Computed values

ordered Ba₀.₅Sr₀.₅AgTeF [P4mm], Sr-on-Ba antisite defect (Sr_Ba), in the growth that favours it most
functional: r2SCAN with HSE06 band edges
remark: Its formation energy is below zero at every Fermi level, so either the crystal takes up this defect in bulk, or a competing phase that would limit it isn't listed
formation energy (EF = Eg/2): -0.17 eV

copper aluminum telluride [I4̄2d], Al vacancy (V_Al), in the growth that favours it most
functional: r2SCAN+rVV10 with HSE06 band edges
remark: further charges may be stable
formation energy (EF = Eg/2): 0.51 eV

CaAl2Si2-type BaMg₂As₂, Ba vacancy (V_Ba), in the growth that favours it most
functional: r2SCAN+rVV10 with HSE06 band edges
remark: further charges may be stable
formation energy (EF = Eg/2): 1.27 eV

silicon dioxide [I4̄2d], N on the O site (N_O), in the growth that favours it most
functional: r2SCAN with HSE06 band edges
formation energy (EF = Eg/2): 2.58 eV

BiCuO₂ [P2₁/m], Pr on the Bi site (Pr_Bi), in the growth that favours it most
functional: r2SCAN+rVV10 with HSE06 band edges
formation energy (EF = Eg/2): 0.44 eV

WMoSe4 [Cmm2], Ni on W's site, in the growth that favours it most
functional: r2SCAN+rVV10 with HSE06 band edges
remark: further charges may be stable
formation energy (EF = Eg/2): 2.19 eV

GaPSeS3 [P1], S on Se's site, in the growth that favours it most
functional: r2SCAN with HSE06 band edges
formation energy (EF = Eg/2): -0.01 eV

Ra₂SrSe₃ [P3̄m1], La on the Ra site (La_Ra), in the growth that favours it most
functional: r2SCAN+rVV10 with HSE06 band edges
remark: further charges may be stable
formation energy (EF = Eg/2): -0.79 eV